{"compound": "PNF2", "space_group": "Cmc21", "system": "Ge on P's site", "method": "the study of a defect (r2SCAN+rVV10, against HSE06's band edges, with one trapped carrier's self-interaction removed)", "defect formation energy E_f (E_F at midgap, most favorable chemical potentials) [eV]": 2.08}
{"compound": "TeSe", "space_group": "P1", "system": "interstitial O", "method": "the study of a defect (r2SCAN+rVV10, against HSE06's band edges)", "defect formation energy E_f (E_F at midgap, most favorable chemical potentials) [eV]": 1.12, "interstitial formation energy at mid-gap (elemental reference) [eV]": -0.55}
{"compound": "aluminum antimonate", "space_group": "P2/c", "system": "F in an interstitial position", "method": "the study of a defect (r2SCAN, against HSE06's band edges)", "defect formation energy E_f (E_F at midgap, most favorable chemical potentials) [eV]": 4.96, "E_f(F_i) at E_F = E_VBM + E_g/2 with μ_F at its elemental value [eV]": 2.18}
{"compound": "Al3 N4 Y1", "space_group": "Cm", "system": "Zn replacing Al", "method": "the study of a defect (r2SCAN, against HSE06's band edges)", "defect formation energy E_f (E_F at midgap, most favorable chemical potentials) [eV]": 0.66}
{"compound": "La1 Rb1 Te3 Zn1", "space_group": "Cmcm", "system": "Li replacing Zn", "method": "the study of a defect (r2SCAN, against HSE06's band edges, with one trapped carrier's self-interaction removed)", "defect formation energy E_f (E_F at midgap, most favorable chemical potentials) [eV]": -0.12, "E_peak of the acceptor emission [eV]": 1.36}
{"compound": "Hf1 O1 Se1", "space_group": "P213", "system": "N replacing O", "method": "the study of a defect (r2SCAN+rVV10, against HSE06's band edges)", "defect formation energy E_f (E_F at midgap, most favorable chemical potentials) [eV]": 0.21}